Crystal; Space group; System; Method; a-axis lattice thermal conductivity of a single 100 nm grain [W/m·K]; κL along b in a single 100 nm grain [W/m·K]; c-axis lattice thermal conductivity of a single 100 nm grain [W/m·K]
RbVO2(IO3)2; P-1; at 300 K; DFT-r2SCAN; 1.1; 0.84; 0.48
epsilon-Bi2O3; -; at 300 K; DFT-r2SCAN; 0.79; 2.3; 1.2